Calculated properties

According to HSE06, monoclinic La2AlNiO6 [No. 12] (remark: doubtful: the cell and its end members may not have kept one structure) has an energy of mixing from LaNiO3 and LaAlO3 in the Imma structure of -44.77 meV/atom.